Computed values

Compound & Space group & Method & Unit cell volume [Å³] & Number of atoms in the cell & Volume per atom [Å³] \\
\hline
monoclinic HfWO5 & Pm & PET-OMat-S (machine-learned potential) & 99.89 & 7 & 14.27 \\